Calculated properties

With rev-vdW-DF2, we obtain for monoclinic Cd₂KCsSPo₂ [Cm] an average volume per atom of 38 Å³ per atom.